First-principles data

PBEsol predicts that W$_{3}$TaSi$_{2}$C$_{6}$ (P3m1, no. 156) has a mean atomic volume of 12.0 Å³ per atom. r²SCAN gives ScTaRu (I4/mmm, no. 139) a L* value of 77, an a* coordinate in CIELAB color space of 1, a b* value of -2 and a CIELAB chroma C* of 2. PBEsol gives an Ag$_{\mathrm{Cr}}^{0}$ center in Rb$_{2}$AgCrCl$_{6}$ (Fm$\bar{3}$m, no. 225) (40-atom cell) a maximum local spin moment of 2.712 μ_B. GAM gives ordered In$_{0.6}$Ga$_{0.4}$As$_{0.4}$Sb$_{0.6}$ (R3m, no. 160) a mean atomic volume of 32.7 Å³ per atom. r²SCAN predicts that BiMgO$_{3}$ (R3, no. 146) (at 300 K) has a lattice thermal conductivity along the a axis of 3.5 W/mK, a phonon thermal conductivity along b of 3.5 W/mK and a lattice thermal conductivity along the c axis of 3.6 W/mK. r2SCAN+U gives CaCuCoF7 (Imma) a maximal altermagnetic spin-splitting energy of 0.42 eV, an avg. altermagnetic splitting ΔE$_{avg}$ of 0.104 eV and an energy of the lowest non-altermagnetic order relative to the lowest altermagnetic order of 1.1 meV per magnetic atom. r2SCAN+rVV10 predicts that In$_{2}$AsO$_{4}$I (P$\bar{1}$, no. 2) has a magnetization M of 0.00 μ_B/atom. r²SCAN gives NbMoMn$_{4}$ (F$\bar{4}$3m, no. 216) an electric field gradient V$_{zz}$ at Nb of -1.08 ×10²¹ V/m², a quadrupole asymmetry parameter for niobium of 0.90, a magnitude of e²qQ/h at the Nb site of 8.35 MHz, a highest NQR transition frequency for Nb of 1.30 MHz, an electric field gradient V$_{zz}$ at Mo of 2.86 ×10²¹ V/m² and a quadrupole asymmetry parameter for molybdenum of 0.21. PBEsol gives ZrTi$_{4}$Ir (C2/m, no. 12) (+2.25% biaxial strain in the (001) plane) a DOS near E$_{F}$ (about ±0.2 eV) of 1.217 states/eV per atom, an elastic strain energy of 10.94 meV/atom and an average of the two in-plane principal stresses (tension taken as positive) of 5.001 GPa. r²SCAN predicts that La8RuPd2C (P2/m) has a ρλ along the worst axis of 49.9 ×10⁻¹⁶ Ω m². PBEsol+DMFT gives wolframite-type MnMoO$_{4}$ (-1.5% biaxial strain in the (001) plane) a largest long-lived d-shell local moment in the paramagnetic state of 4.729 μ_B and a maximum equal-time d-shell moment of 4.758 μ_B. HSE06 + spin-orbit coupling predicts that holes in Sr$_{2}$LaTaN$_{4}$ (Pmn2$_{1}$, no. 31) has a maximum S²σ/τ at 300 K of 8.0 ×10¹⁰ W/(m K² s), a maximum S²σ/τ at 600 K of 17 ×10¹⁰ W/(m K² s) and a maximum S²σ/τ at 900 K of 25 ×10¹⁰ W/(m K² s). In experiments on Pd (Fm-3m), the band gap is 0 eV (a metal, no gap). MGGAC predicts that Pd (Fm-3m) has a theoretical bandgap of 0.00 eV. r²SCAN predicts that NaBeB$_{3}$O$_{6}$ (Pna2$_{1}$, no. 33) has a shear modulus G of 17.6 GPa, an elastic modulus of 43.7 GPa, a Poisson coefficient of 0.25, a mass per unit volume of 2.25 g cm⁻³, a bulk modulus of 27.6 GPa and a universal elastic anisotropy index of 4.8. r²SCAN predicts that Mg$_{3}$Ag$_{4}$Al$_{4}$ (Immm, no. 71) has a reflection dip wavelength λ$_{dip}$ of 460 nm and a reflectivity at the dip of 67 %. r²SCAN gives Cs$_{2}$Rb$_{2}$BeP$_{2}$ (R$\bar{3}$m, no. 166) a mean atomic volume of 38.7 Å³ per atom. r²SCAN gives HfTi$_{2}$O$_{6}$ (C2/m, no. 12) a minimum Ti–O interatomic distance of 1.85 angstrom and a minimum Hf–O interatomic distance of 2.07 angstrom. PBEsol gives La$_{2}$Se$_{3}$ (P$\bar{3}$m1, no. 164) a mean atomic volume of 28.8 Å³ per atom. r2SCAN + spin-orbit coupling gives holes in BeCdSi2As4 (I-4) a Seebeck coefficient S at T = 900 K and doping concentration 1e+18 cm⁻³ of 672 μV/K, a Seebeck coefficient S at T = 900 K and doping concentration 1e+19 cm⁻³ of 476 μV/K, a Seebeck coefficient S at T = 900 K and doping concentration 1e+20 cm⁻³ of 290 μV/K and a Seebeck coefficient S at T = 900 K and doping concentration 1e+21 cm⁻³ of 143 μV/K. r2SCAN+rVV10 gives Cu(001)/Ta$_{2}$C(01$\bar{1}$2) (anti-CdI2 structure) a work of separation (WoS) of 3.54 J m-2, a W$_{ad}$ (capped at 2γ_metal) of 3.54 J m-2, a contact angle of 41 deg and an interfacial distance of 1.73 angstrom. HSE06 gives TlCrBrCl$_{2}$ (P4/mmm, no. 123) a theoretical energy gap for one spin direction of 4.55 eV. r²SCAN gives ZrZnGa$_{6}$ (Cmmm, no. 65) an average Bader volume of Zr of 15.3 Å3, an average Bader volume of Zn of 15.7 Å3 and an average Bader volume of Ga of 18.0 Å3. r2SCAN+rVV10 predicts that P3121 AlPO4(10-10) on P3121 GeO2(10-10) has a shortest interatomic distance across the interface of 1.69 angstrom. r2SCAN+rVV10 predicts that Cd$_{2}$InSbTe$_{2}$ (Pmn2$_{1}$, no. 31) has a theoretical bandgap of 0.65 eV.